AMSET (on r2SCAN's bands) predicts that Mg1 Te2 Zn1 (space group Pmn21) has a μe in the photovoltaic cell of 325.9 cm2/V·s and a hole mobility in the cell of 38.4 cm2/V·s.

AMSET (on r2SCAN's bands) gives Cd1 Ge1 Hg1 P4 Si1 (space group I-4) (light: lamp, lifetime: 1, gap: HSE06, bands: semilocal) a μe in the photovoltaic cell of 548.0 cm2/V·s and a hole mobility in the cell of 165.5 cm2/V·s.